Task: estimate the r2SCAN result for α-TeO2.
Answer: pressure derivative of the average refractive index (dn/dP) 24.90 10⁻³ per GPa, maximum M2 (longitudinal acoustic mode) 46.72 10⁻¹⁵ s³/kg and max. Brillouin FOM (n⁷p²/ρv) 1050.5 10⁻⁹ m² s/kg

Task: estimate the r2SCAN result for LaBi2O4Cl in R-3m.
Answer: pressure derivative of the average refractive index (dn/dP) 4.74 10⁻³ per GPa, highest photoelastic stress coefficient 12.87 per TPa and maximum M2 (longitudinal acoustic mode) 6.10 10⁻¹⁵ s³/kg

Q: What does r2SCAN+rVV10 give for Rb3Mg2Cl7 in I4/mmm, #139?
A: The pressure derivative of the average refractive index (dn/dP) is 12.70 10⁻³ per GPa, the highest photoelastic stress coefficient is 4.13 per TPa, the maximum M2 (longitudinal acoustic mode) is 4.19 10⁻¹⁵ s³/kg and the max. Brillouin FOM (n⁷p²/ρv) is 118 10⁻⁹ m² s/kg.

Q: What does r2SCAN+rVV10 give for CsHgCl3 in Pmm2, #25?
A: The pressure derivative of the average refractive index (dn/dP) is 43.93 10⁻³ per GPa, the highest photoelastic stress coefficient is 46.7 per TPa, the maximum M2 (longitudinal acoustic mode) is 108.18 10⁻¹⁵ s³/kg and the max. Brillouin FOM (n⁷p²/ρv) is 1044.3 10⁻⁹ m² s/kg.

Q: What does r2SCAN give for Cs3AuTe2 in R-3c, #167?
A: The pressure derivative of the average refractive index (dn/dP) is 51.84 10⁻³ per GPa, the maximum M2 (longitudinal acoustic mode) is 176.4 10⁻¹⁵ s³/kg and the max. Brillouin FOM (n⁷p²/ρv) is 768.1 10⁻⁹ m² s/kg.

Q: What does r2SCAN+rVV10 give for CaHSeI in Pmn21, #31?
A: The pressure derivative of the average refractive index (dn/dP) is 27.70 10⁻³ per GPa, the highest photoelastic stress coefficient is 15.86 per TPa, the maximum M2 (longitudinal acoustic mode) is 30.8 10⁻¹⁵ s³/kg and the max. Brillouin FOM (n⁷p²/ρv) is 554.1 10⁻⁹ m² s/kg.

Task: estimate the r2SCAN+rVV10 result for TeCl4 in Pna21, #33.
Answer: pressure derivative of the average refractive index (dn/dP) 109.25 10⁻³ per GPa, highest photoelastic stress coefficient 36.67 per TPa, maximum M2 (longitudinal acoustic mode) 200.2 10⁻¹⁵ s³/kg and max. Brillouin FOM (n⁷p²/ρv) 2142.1 10⁻⁹ m² s/kg

Task: estimate the r2SCAN+rVV10 result for Tl2SnI4 in Pbam.
Answer: pressure derivative of the average refractive index (dn/dP) 80.98 10⁻³ per GPa, highest photoelastic stress coefficient 157.2 per TPa, maximum M2 (longitudinal acoustic mode) 516.6 10⁻¹⁵ s³/kg and max. Brillouin FOM (n⁷p²/ρv) 4700.6 10⁻⁹ m² s/kg

Task: estimate the r2SCAN result for RhO(OH) in Pmn21, #31.
Answer: pressure derivative of the average refractive index (dn/dP) -6.41 10⁻³ per GPa, highest photoelastic stress coefficient 21.11 per TPa, maximum M2 (longitudinal acoustic mode) 20.61 10⁻¹⁵ s³/kg and max. Brillouin FOM (n⁷p²/ρv) 600.9 10⁻⁹ m² s/kg